{"formula": "BeSnAsP", "sg": "I212121", "case": "at 300 K", "xc": "DFT-r2SCAN", "50% thermal conductivity accumulation frequency at 100 nm grain size [cm^-1]": 70, "90% thermal conductivity accumulation frequency at 100 nm grain size [cm^-1]": 189}
{"formula": "K2CdCr2O8·2H2O", "sg": "P-1", "xc": "r²SCAN shifted to the HSE06 gap", "static refractive index n(0)": 1.86, "electronic dielectric constant": 3.45, "index of refraction at 589 nm": 1.92, "optical anisotropy Δn in the long-wavelength limit": 0.029, "refractive-index anisotropy at 589 nm": 0.030, "Vd": 20}